DFT results

PaIrSn (space group F-43m) was studied in r2SCAN with spin-orbit coupling, where its bandgap computed using r2SCAN with SOC equals 0.07 eV.
Within r2SCAN with spin-orbit coupling, monoclinic I2Sn (space group C2/m, no. 12) is found to have a bandgap computed using r2SCAN with SOC of 1.53 eV. In experiments on it, the band gap is 2.4 eV.
Within r2SCAN with spin-orbit coupling, hexagonal Li2PSbSr2 (space group P-6m2, no. 187) is found to have a bandgap computed using r2SCAN with SOC of 1.19 eV.
orthorhombic AlAsIn2Te3 (space group Pmm2, no. 25) was studied in r2SCAN with spin-orbit coupling, where its bandgap computed using r2SCAN with SOC equals 0.25 eV.